Calculated properties

formula & symmetry & case & functional & remark & theoretical VBM–CBM gap [eV] & measured \\
\hline
ordered Rb$_{0.5}$Na$_{0.5}$ScCl$_{4}$ & #148 & - & HSE06 hybrid DFT & - & 6.10 & - \\
Sr$_{2}$CdI$_{6}$ & #12 & - & DSH & - & 4.43 & - \\
ordered Sr$_{0.5}$Ba$_{0.5}$TiN$_{2}$ & #99 & - & r2SCAN meta-GGA & - & 1.11 & - \\
merenskyite (palladium ditelluride) & - & - & HSE06, corrected for spin-orbit coupling & - & 0.00 & band gap = 0 eV (C6, a metal, no gap) \\
Cu$_{6}$SnWSe$_{4}$S$_{4}$ & #44 & - & PBEsol+SOC & - & 0.26 & - \\
Y3AsS2 & P-3m1 & (11-20) surface, 7.9 Å film & HSE06 hybrid DFT & - & 0.00 & - \\
C14 Laves phase KAu2 & P63/mmc & - & r2SCAN meta-GGA & - & 0.00 & - \\
Ta$_{2}$W$_{3}$ & #166 & uniaxial ε_[0001] = -4.5%, ε$_{⊥}$ = 0 & LAK & - & 0.00 & - \\
Ge2SiO6 & P42/mnm & - & HSE06 hybrid DFT & - & 4.82 & - \\
Co3Zn2B2 & Cmmm & - & HISS & doubtful: the cell isn't fully relaxed & 0.00 & - \\
boron monoselenide & #166 & at 4 GPa & LDA (VWN) & - & 1.27 & - \\
BaTe3 & Pmma & - & HSE06 hybrid DFT & - & 0.00 & - \\
ordered Al$_{0.5}$In$_{0.25}$Ga$_{0.25}$As$_{0.25}$Sb$_{0.75}$ & #38 & constrained to the Al$_{2}$InGaPSb$_{3}$ lattice & HISS+SOC & - & 0.19 & - \\
Cs$_{10}$Rb$_{2}$TiPb$_{5}$Sn$_{3}$S$_{4}$ & #1 & - & DD-r2SCANH with spin-orbit coupling & - & 1.47 & - \\
K2B4O7 & P-1 & - & HSE06 hybrid DFT & - & 6.64 & - \\
Cu$_{3}$TiTe$_{4}$ & #111 & - & r2SCAN+rVV10 & - & 0.00 & - \\
C$_{2}$H$_{8}$CaN$_{2}$O$_{4}$Te$_{2}$ & #14 & at 8 GPa & HSE06 hybrid DFT & - & 3.77 & - \\
KNa$_{2}$P (010) surface & #59 & 9.6 Å thick layer & HSE06 hybrid DFT & - & 0.93 & - \\
ScAlB$_{4}$ & #191 & (2,2) superlattice & HSE06 hybrid DFT & - & 0.00 & - \\
HfNb$_{3}$Sn$_{2}$ & #38 & - & TM & - & 0.00 & - \\
InSeBr & C2/m & - & HSE06 hybrid DFT & - & 2.26 & - \\
KRuO4 & I41/a & - & HSE06 hybrid DFT & - & 1.62 & - \\
Zr$_{4}$CuGe & #124 & - & r2SCAN meta-GGA & - & 0.00 & - \\
Sn$_{3}$S$_{5}$Te & #157 & - & DFT-LDA & - & 0.55 & - \\